1. ZnO, Li migration by the interstitial mechanism, wurtzite, charge +1: CCSD(T) embedded in RPA+ (remark: this method missed its lab check) E_m along [0 0 1] 0.68 eV
2. diamond-cubic elemental silicon, interstitial oxygen diffusion, q = 0: r2SCAN meta-GGA (remark: At the highest saddle the closed shell isn't the lowest electronic state) three-dimensional diffusion barrier 2.62 eV
3. ZnIn2Te4 [I-4], Te migration by the interstitial mechanism, path: the easiest: HSE06 on a learned potential's paths migration energy 0.52 eV
4. YF3 [Pnma], P migration by the interstitial mechanism, orthorhombic, charge -1: HSE06 hybrid DFT E_m along [0 1 0] 1.09 eV